According to r2SCAN, Hf2FeRh intermetallic (space group P4/mmm, no. 123) has a formation energy relative to the convex hull of 14 meV/atom, a cohesive energy per atom of 6.27 eV atom⁻¹, a DOS at the Fermi level of 0.52 per eV per atom, an unenhanced Sommerfeld coefficient γ of 4.88 mJ/(mol K²), a density ρ of 13.02 g/cm³ and a formation enthalpy with spin-orbit coupling of -0.567 eV atom⁻¹.
According to r2SCAN, La11Co5In intermetallic (space group C2/m, no. 12) has a formation energy relative to the convex hull of 90 meV/atom, a cohesive energy per atom of 4.13 eV atom⁻¹, a DOS at the Fermi level of 0.74 per eV per atom, an unenhanced Sommerfeld coefficient γ of 29.8 mJ/(mol K²) and a density ρ of 6.59 g/cm³.
According to r2SCAN, K2AgCaF6 (potassium silver calcium fluoride) (space group P4/mmm, no. 123) has a formation energy relative to the convex hull of 41 meV/atom, a cohesive energy per atom of 4.04 eV atom⁻¹, a DOS at the Fermi level of 0.11 per eV per atom, an unenhanced Sommerfeld coefficient γ of 2.6 mJ/(mol K²) and a density ρ of 3.37 g/cm³.
According to r2SCAN, WNi9Ge2 (tungsten nickel germanide) (space group P4/mmm, no. 123) has a formation energy relative to the convex hull of 37 meV/atom, a cohesive energy per atom of 4.95 eV atom⁻¹, a DOS at the Fermi level of 0.80 per eV per atom, an unenhanced Sommerfeld coefficient γ of 22.7 mJ/(mol K²), a density ρ of 10.54 g/cm³ and a formation enthalpy with spin-orbit coupling of -0.148 eV atom⁻¹.
At the r2SCAN level, HfCo4Ga intermetallic (space group F-43m, no. 216) shows a formation energy relative to the convex hull of 102 meV/atom, a cohesive energy per atom of 4.89 eV atom⁻¹, a DOS at the Fermi level of 1.44 per eV per atom, an unenhanced Sommerfeld coefficient γ of 20.34 mJ/(mol K²), a density ρ of 10.34 g/cm³ and a formation enthalpy with spin-orbit coupling of -0.204 eV atom⁻¹.
At the r2SCAN level, Eu3B8O16 (space group P-1, no. 2) shows a formation energy relative to the convex hull of 0.0 meV/atom, a cohesive energy per atom of 6.64 eV atom⁻¹, a DOS at the Fermi level of 0.53 per eV per atom, an unenhanced Sommerfeld coefficient γ of 33.8 mJ/(mol K²) and a density ρ of 5.27 g/cm³.
According to r2SCAN, CoIr5 intermetallic (space group C2/m, no. 12) has a formation energy relative to the convex hull of 16 meV/atom, a cohesive energy per atom of 6.71 eV atom⁻¹, a DOS at the Fermi level of 0.89 per eV per atom, an unenhanced Sommerfeld coefficient γ of 12.54 mJ/(mol K²), a density ρ of 20.5 g/cm³ and a formation enthalpy with spin-orbit coupling of 0.008 eV atom⁻¹.
At the r2SCAN level, Pd8Ga2P (space group P4/mmm) shows a formation energy relative to the convex hull of 20 meV/atom, a cohesive energy per atom of 4.34 eV atom⁻¹, a DOS at the Fermi level of 0.29 per eV per atom, an unenhanced Sommerfeld coefficient γ of 7.5 mJ/(mol K²) and a density ρ of 10.48 g/cm³.